According to HSE06, Sc on Nb's site in amorphous Nb2O5 (remark: this method missed its lab check; a learned potential made the glass) has a site-to-site standard deviation of the vertical transition level (-1 → -2) relative to the valence band maximum of 0.42 eV.